- W5AlN6 (P3m1, no. 156): r2SCAN volume of the unit cell (Z = 1) 137.9 Å³
- PtNiGeSi (Pmc2_1, no. 26): AM05 unit-cell volume 111.3 Å³, number of formula units Z 2, volume per atom 13.92 Å³
- LaLuO2 (R-3m, no. 166): r²SCAN+rVV10 unit cell volume (hexagonal axes, Z = 3) 178.2 Å³
- AgPdSn (F-43m, no. 216): PBEsol cell volume (12 atoms) 241.1 Å³
- ScNb2Mn3 (P4/mmm): MS-PBEl (remark: doubtful: it relaxed to a cell whose proportions differ from the given one's by over 8%) conventional cell volume (Z = 1) 96.21 Å³
- Sc3MoB7 (Cmcm, no. 63): r2SCAN volume of the conventional unit cell (Z = 4) 458.0 Å³
- Na2ZnO2 (P2_1/c, no. 14): r2SCAN volume of the conventional unit cell 258.8 Å³, number of formula units Z 4
- Pb2BiNbO6 (Amm2, no. 38): AM05 unit cell volume 346.8 Å³, number of atoms in the cell 20, volume per atom 17.34 Å³
- BaSnO3 (R-3c): MS-B86bl conventional cell volume (hexagonal axes) 434.0 Å³, number of formula units Z 6
- NaCu4Te3 (R3m): r2SCAN unit cell volume (hexagonal axes) 529.2 Å³, number of atoms in the cell 24
- NiCoF6 (C2/m, no. 12): r²SCAN+U volume of the conventional unit cell (32 atoms) 382.4 Å³
- Y2HfP3 (I4/mmm, no. 139): rev-vdW-DF2 volume of the unit cell 247.1 Å³, number of formula units Z 2